We ran r2SCAN on a CuAlTeS(11-1) slab [Cc, No. 9] (Cu-terminated, with S beneath and, on the other side, Te-terminated, with Al, Te and Al beneath) and found that its averaged surface energy E_surf is 0.46 J/m² and its average of the principal surface stresses (mean of both faces, tension positive) is 0.0 N/m. When a 6H-perovskite Ba3YIr2O9(10-11) slab (BaO-terminated, with Ba2O6 beneath and, on the other side, BaO-terminated, with Y and Ba2O6 beneath) is calculated with r2SCAN, the averaged surface energy E_surf is 1.25 J/m² and the average of the principal surface stresses (mean of both faces, tension positive) is 0.8 N/m. When a tetragonal Ni12P5(100) slab (P-terminated, with Ni beneath and, on the other side, Ni-terminated, with P beneath) is calculated with r2SCAN, the averaged surface energy E_surf is 1.74 J/m² and the average of the principal surface stresses (mean of both faces, tension positive) is 3.1 N/m. We ran r2SCAN on a D03 FeCo3(111) slab (Fe-terminated, with Co beneath and, on the other side, Co-terminated, with Co and Co beneath) and found that its averaged surface energy E_surf is 2.63 J/m² and its average of the principal surface stresses (mean of both faces, tension positive) is 2.1 N/m. When the (11-20) surface of La3PdAg2In3 [P-62m] (ending in half a plane of In over PdAg2 and, on the other side, ending in half a plane of In over In) is calculated with r2SCAN, the averaged surface energy E_surf is 1.04 J/m² and the average of the principal surface stresses (mean of both faces, tension positive) is 0.6 N/m. We ran r2SCAN on the (101) surface of Mn3Pt [I4/mmm] (ending in Mn over Mn and Pt and, on the other side, ending in Mn over Pt) and found that its averaged surface energy E_surf is 1.77 J/m² and its average of the principal surface stresses (mean of both faces, tension positive) is 1.5 N/m. We ran r2SCAN on the (101) facet of CeCr4Al8 intermetallic [I4/mmm, No. 139] (terminated by a half-occupied layer of Al, with Al and Cr2Al2 beneath and, on the other side, terminated by a half-occupied layer of Al, with CeCr2Al2 beneath) and found that its averaged surface energy E_surf is 1.56 J/m² and its average of the principal surface stresses (mean of both faces, tension positive) is 0.3 N/m. We ran r2SCAN on the (110) facet of LaMg11Ag intermetallic [C2/m, No. 12] (Mg-terminated, with Mg and Mg3Ag beneath and, on the other side, LaMg4-terminated, with Mg beneath) and found that its averaged surface energy E_surf is 0.85 J/m² and its average of the principal surface stresses (mean of both faces, tension positive) is 0.4 N/m. When the (11-20) facet of La3IrAl3Si2 (lanthanum iridium aluminum silicide) [P-62m, No. 189] (terminated by 2 Al, with IrSi2 beneath and, on the other side, Al-terminated, with 2 La beneath) is calculated with r2SCAN, the averaged surface energy E_surf is 1.08 J/m² and the average of the principal surface stresses (mean of both faces, tension positive) is 0.9 N/m. We ran r2SCAN on an ordered TiGe0.5Si0.5(001) slab [Amm2, No. 38] (Ti-terminated, with Ge beneath and, on the other side, Ti-terminated, with Si beneath) and found that its averaged surface energy E_surf is 1.70 J/m² and its average of the principal surface stresses (mean of both faces, tension positive) is 0.0 N/m. When a Bi2Ge3Te6(01-18) slab [R3m, No. 160] (Te-terminated, with Bi, Te, Bi, Te, Ge and Te beneath and, on the other side, Ge-terminated, with Te beneath) is calculated with r²SCAN+rVV10, the averaged surface energy E_surf is 0.42 J/m² and the average of the principal surface stresses (mean of both faces, tension positive) is 0.5 N/m. We ran r2SCAN on the (001) facet of Sr2Ni4InSb3 (strontium nickel indium antimonide) [P-4m2, No. 115] (Sr-terminated, with Sb beneath and, on the other side, Ni-terminated, with InSb beneath) and found that its averaged surface energy E_surf is 1.06 J/m² and its average of the principal surface stresses (mean of both faces, tension positive) is -0.5 N/m. When the (101) surface of FePd7 [I4/mmm] (ending in Pd over Pd, Pd, Pd, Pd and Fe and, on the other side, ending in Pd over Pd and Fe) is calculated with r2SCAN, the averaged surface energy E_surf is 1.91 J/m² and the average of the principal surface stresses (mean of both faces, tension positive) is 1.9 N/m. When the (001) facet of CaP3 (calcium phosphide) [P-1, No. 2] (P-terminated, with P beneath and, on the other side, Ca-terminated, with P beneath) is calculated with r2SCAN, the averaged surface energy E_surf is 0.81 J/m² and the average of the principal surface stresses (mean of both faces, tension positive) is 1.1 N/m. We ran r²SCAN+rVV10 on an ordered AlSb0.5P0.5(101) slab [I-42d, No. 122] (terminated by a half-occupied layer of Sb, with Al beneath) and found that its averaged surface energy E_surf is 1.23 J/m², its energy of occupied surface states above the valence band maximum is 0.55 eV, its empty surface state depth below EC is 0.50 eV and its average of the principal surface stresses (mean of both faces, tension positive) is 1.3 N/m. When the (110) surface of Ag3FeF8 [P1] (ending in Ag over F and, on the other side, ending in 2 F over F and F) is calculated with r2SCAN, the averaged surface energy E_surf is 0.15 J/m² and the average of the principal surface stresses (mean of both faces, tension positive) is -0.3 N/m. We ran r2SCAN on the (001) surface of CoRh2Se4 [C2/m] (ending in Rh over Se and, on the other side, ending in Se over Co) and found that its averaged surface energy E_surf is 0.98 J/m² and its average of the principal surface stresses (mean of both faces, tension positive) is 1.8 N/m. We ran r2SCAN on the (013) facet of Y8Si11 (yttrium silicide) [Imm2, No. 44] (Si-terminated, with Y beneath and, on the other side, Y-terminated, with Si and Si beneath) and found that its averaged surface energy E_surf is 1.27 J/m² and its average of the principal surface stresses (mean of both faces, tension positive) is 1.1 N/m. When the (01-12) facet of Y2Co3Ni intermetallic [R-3m, No. 166] (terminated by a half-occupied layer of Y, with CoNi beneath and, on the other side, terminated by a half-occupied layer of Y, with 2 Co beneath) is calculated with r2SCAN, the averaged surface energy E_surf is 1.73 J/m² and the average of the principal surface stresses (mean of both faces, tension positive) is 1.5 N/m. We ran r2SCAN on the (10-10) facet of CaZn5 intermetallic [P6/mmm, No. 191] (Zn-terminated, with 2 Zn beneath and, on the other side, CaZn-terminated, with Zn beneath) and found that its averaged surface energy E_surf is 1.04 J/m² and its average of the principal surface stresses (mean of both faces, tension positive) is 0.7 N/m. When the (001) facet of Ta4MoFe intermetallic [P4/mmm, No. 123] (Ta-terminated, with Fe beneath and, on the other side, Ta-terminated, with Mo beneath) is calculated with r2SCAN, the averaged surface energy E_surf is 3.25 J/m² and the average of the principal surface stresses (mean of both faces, tension positive) is 3.0 N/m. When the (10-11) facet of Sr4PdO6 (strontium palladium oxide) [R-3c, No. 167] (O-terminated, with 2 Sr beneath and, on the other side, Sr-terminated, with O beneath) is calculated with r2SCAN, the averaged surface energy E_surf is 1.23 J/m², the energy of occupied surface states above the valence band maximum is 0.36 eV, the empty surface state depth below EC is 0.78 eV and the average of the principal surface stresses (mean of both faces, tension positive) is 0.7 N/m. We ran r2SCAN on the (001) facet of Mo3NiB3 (molybdenum nickel boride) [Cmcm, No. 63] (Ni-terminated, with MoB beneath and, on the other side, MoB-terminated, with MoB and MoB beneath) and found that its averaged surface energy E_surf is 3.44 J/m² and its average of the principal surface stresses (mean of both faces, tension positive) is 3.3 N/m. We ran r²SCAN+rVV10 on a Bi4GeS7(0001) slab [P-3m1, No. 164] (S-terminated, with Bi, S and Ge beneath and, on the other side, S-terminated, with Bi, S and Bi beneath) and found that its averaged surface energy E_surf is 0.14 J/m², its cleavage energy is 18.0 meV/Å² and its average of the principal surface stresses (mean of both faces, tension positive) is 0.1 N/m. We ran r²SCAN+rVV10 on the (0001) facet of Sr4Rh2CuZn intermetallic [P-6m2, No. 187] (Sr-terminated, with RhCu beneath and, on the other side, Sr-terminated, with RhZn beneath) and found that its averaged surface energy E_surf is 0.33 J/m², its cleavage energy is 41.2 meV/Å² and its average of the principal surface stresses (mean of both faces, tension positive) is -0.4 N/m. When the (001) surface of RbCrI3 [C2/c] (ending in Rb over 2 I and, on the other side, ending in I over Cr) is calculated with r²SCAN+U+rVV10, the averaged surface energy E_surf is 0.28 J/m², the empty surface state depth below EC is 0.20 eV and the average of the principal surface stresses (mean of both faces, tension positive) is 0.1 N/m. We ran r2SCAN on the (0001) facet of YRu3Si2 (yttrium ruthenium silicide) [P6/mmm, No. 191] (terminated by 3 Ru, with YSi2 beneath and, on the other side, YSi2-terminated, with 3 Ru beneath) and found that its averaged surface energy E_surf is 2.61 J/m² and its average of the principal surface stresses (mean of both faces, tension positive) is 1.8 N/m. When the (110) facet of Ta3Ga2 intermetallic [P4/mbm, No. 127] (Ta2Ga2-terminated, with Ga beneath and, on the other side, Ga-terminated, with Ta beneath) is calculated with r2SCAN, the averaged surface energy E_surf is 2.77 J/m² and the average of the principal surface stresses (mean of both faces, tension positive) is 2.1 N/m. When the (100) surface of Nb2MoRh [P4/mmm] (ending in 2 Nb over MoRh and, on the other side, ending in MoRh over 2 Nb) is calculated with r2SCAN, the averaged surface energy E_surf is 2.85 J/m² and the average of the principal surface stresses (mean of both faces, tension positive) is 1.9 N/m. We ran r2SCAN on the (0001) surface of InTi4N3 [P63/mmc] (ending in Ti over N and, on the other side, ending in In over Ti) and found that its averaged surface energy E_surf is 1.98 J/m² and its average of the principal surface stresses (mean of both faces, tension positive) is 2.2 N/m.